Computed values

Task: estimate the a fit to the RPA's screening (on r2SCAN's bands) result for tetragonal perovskite RbTaO3 (P4mm).
Answer: screening parameter μ 1.41 Å⁻¹